Simulation summary

formula & symmetry & functional & ΔE$_{hull}$ [meV atom⁻¹] & atomization energy per atom [eV per atom] & D(E$_F$) [per eV per atom] & bare Sommerfeld coefficient [mJ/(mol K²)] & D$_{calc}$ [g/cm^3] \\
\hline
LaRh3 & P63/mmc & r2SCAN & 0.0 & 5.62 & 0.86 & 8.12 & 10.29 \\